DFT (r2SCAN) gives a neutral Zn vacancy (V_{Zn}) in rhombohedral ZnMg4Se5 (#160) a change of the net moment by a vacancy of 0.00 μB.
r2SCAN+rVV10 gives a neutral Se vacancy (V_{Se}) in orthorhombic CuGd2KSe4 (#63) a change of the net moment by a vacancy of 0.00 μB.
DFT (r2SCAN) gives a neutral Nb vacancy (V_{Nb}) in tetragonal RuNb3 (#123) a change of the net moment by a vacancy of 0.00 μB.
DFT (r2SCAN) predicts that a neutral O vacancy (V_{O}) in orthorhombic RuNdO3 (#62) (remark: 4f moments left out) has a change of the net moment by a vacancy of 0.00 μB.
DFT (r2SCAN) gives a neutral O vacancy (V_{O}) in pyrochlore yttrium hafnate (#227) a change of the net moment by a vacancy of 0.00 μB.
DFT (r2SCAN) gives a neutral O vacancy (V_{O}) in tetragonal Cr2Sc2Ba3As2O5 (#139) a change of the net moment by a vacancy of 0.04 μB.